Computed values

[r2SCAN] Ir₁₈Ni₅₅P₁₈Ta₉ glass (remark: a learned potential made the glass; this method failed its lab check): κ_e + κ_L at 600 K = 9.44 W/mK
[r2SCAN] Al₁₅Cu₃₅Ni₁₀Zr₄₀ glass (remark: a learned potential made the glass; this method failed its lab check): κ_e + κ_L at 100 K = 1.78 W/mK, κ_e + κ_L at 150 K = 2.51 W/mK, κ_e + κ_L at 200 K = 3.21 W/mK, κ_e + κ_L at 250 K = 3.90 W/mK, κ_e + κ_L at 400 K = 6.00 W/mK, κ_e + κ_L at 500 K = 7.41 W/mK
[r2SCAN] Cu₅₈.₆Zr₄₁.₄ glass (remark: a learned potential made the glass; this method failed its lab check): κ_e + κ_L at 100 K = 1.97 W/mK, κ_e + κ_L at 150 K = 2.76 W/mK, κ_e + κ_L at 200 K = 3.51 W/mK, κ_e + κ_L at 250 K = 4.25 W/mK, κ_e + κ_L at 400 K = 6.45 W/mK, κ_e + κ_L at 500 K = 7.94 W/mK